Simulation summary

r2SCAN run on Li3ZnCO7P (space group P21) finished: unit cell volume = 264.9 Å³, number of formula units Z = 2
PBEsol run on Ac2O2Se (space group P-3m1) finished: unit cell volume = 112.0 Å³, number of formula units Z = 1, volume per atom = 22.40 Å³
r2SCAN run on BP (space group Fm-3m) finished: cell volume (8 atoms) = 80.72 Å³
MACE-MPA-0 (machine-learned potential) run on Sn3HfO8 (space group C222) finished: cell volume = 338.7 Å³, number of atoms in the cell = 24
PET-OMAD-S (machine-learned potential) run on Nb4C3N (space group Pm-3m) finished: unit cell volume (Z = 1) = 87.14 Å³
PBEsol run on RbLi2F3 (space group I4/mmm) finished: cell volume V (12 atoms) = 145.9 Å³
PBE run on Ru2Ca2N3F3 (space group Fmm2) finished: volume of the conventional unit cell = 721.0 Å³, number of formula units Z = 4
rigid-ion Morse (force field) run on BaSrTi2O6 (space group Cm) (remark: doubtful) finished: unit cell volume (20 atoms) = 249.0 Å³, volume per atom = 12.45 Å³